{"formula": "InY8Sb3Te4", "sg": "R-3m, no. 166", "xc": "r2SCAN+rVV10", "states at Fermi level with spin-orbit coupling [per eV per atom]": 0.31}